Calculated properties

Formula; Symmetry; Case; Method; Result
Ni1 Rb1 Se2; C2/c; -; PBEsol+DMFT; "maximum long-time d-shell magnetic moment in the paramagnetic phase 0.086 μB; maximum equal-time d-shell moment 1.038 μB; ratio of the quasiparticle effective mass to the band mass 1.188"
Ba2Zn15Ga2; R-3m; -; r2SCAN meta-GGA; worst-axis resistivity scaling figure of merit ρ_0 × λ 34.1 ×10⁻¹⁶ Ω m²
Ba1 Co1 O8 Te2; C2/m; -; r²SCAN+U; formation energy per atom -1.49 eV atom⁻¹
Cd1 Te1; -; Pd_i migration, neutral charge state; HSE06 hybrid DFT; migration energy (E_m) for three-dimensional transport 0.34 eV